First-principles data

At the PBEsol level, orthorhombic ordered W0.5Mo1.5CuAl5 [No. 65] shows a density of states N(E) averaged over approximately E_F ± 0.4 eV of 0.192 states/eV per atom.
At the r²SCAN+rVV10 level, monoclinic C4H12Cl3CuN2 [No. 15] shows a hull distance of 105 meV atom⁻¹, an energy of cohesion of 3.87 eV atom⁻¹ and a ρ of 1.97 g/cm3.
At the r2SCAN level, triclinic Mg5In6 [No. 2] shows a calculated band gap of 0.00 eV.
According to r2SCAN, rhombohedral Mg5Ag [No. 155] has a number of interstitial electrons per formula unit of 2.83.
At the a learned potential level, a-Si0.66Ta0.24Sc0.1O2.07 shows a mass density of 3.496 g/cm3, a total atom concentration of 64.954 atoms/nm³ and a cation coordination number (average) of 4.418.
At the r²SCAN+rVV10 and r²SCAN level, cubic Sr4GeP4 [No. 218] shows a square of the largest thickness-shear coupling factor k of 0.1 %, a highest e_31,f under substrate clamping of 0.08 C m⁻² and a maximum thin-film energy harvesting figure of merit of 0.04 GPa.
At the r²SCAN+DMFT at 600 K with a fixed double counting level, Y2FeCo2 [Cmce] (double counting: fixed, bands: r2scan, kelvin: 600) shows a relative resistivity variation (assumed scattering rate 1/τ → 0.1/τ) of 24 % and an electronic contribution to the thermal conductivity at 600 K (DMFT) of 11.78 W m⁻¹ K⁻¹.
According to r2SCAN, monoclinic Sc4BiAsSe2 [No. 10] has a ρλ product along the least favorable axis of 26.9 ×10⁻¹⁶ Ω m².
At the r2SCAN level, hexagonal MgAgZn [No. 187] shows a volume-specific absorption cross-section σ_abs/V of a small sphere in H₂O (400–700 nm) of 11 μm²/μm³ and a volume-specific absorption cross-section σ_abs/V of a small sphere in H₂O (700–1350 nm) of 2.1 μm²/μm³.
At the r2SCAN level, MnSnF6 [R-3] shows a ρ of 4.14 g/cm3, an energy relative to competing phases of -89 meV atom⁻¹ and an energy of cohesion of 4.29 eV atom⁻¹. Experiment gives it a density of 3.98 g/cm³ (LiSbF6 type, pycnometry).
According to PBEsol+DMFT at 600 K, Rh2RuO6 [P42/mnm] (double counting: following, bands: pbesol, kelvin: 600) has a proportion of states on the magnetic ions at the poorer edge of the DMFT band gap, defined as 0 if the gap is absent or set by a broad band of 0.00 %.
At the r2SCAN level, monoclinic MgAgInSn [No. 8] shows an interband imaginary permittivity ε″ at 3 eV of 15 and an interband imaginary permittivity ε″ at 5 eV of 2.7.
At the r²SCAN+SOC level, CdZn2STe2 [C222] (+2% biaxial strain in the (001) plane, other dimensions held) shows a calculated minimum direct band gap of 0.336 eV.
According to r2SCAN, trigonal BiZrTaO6 [No. 163] has a pressure derivative of the band gap of -26.8 meV/GPa, a calculated derivative of the band gap with respect to ln V of 3.65 eV and a bulk modulus (K) of 136 GPa.
At the r2SCAN level, Ca2HfO4 [Pbam] shows an average electron effective mass of 0.72 m_e.
At the PET-MAD-S 1.6 (machine-learned potential) level, orthorhombic TaPt2 [No. 71] (+3.6% shear strain between [100] and [010]) shows a softest optical mode frequency at q = 0 (negative if unstable) of 98.35 cm⁻¹.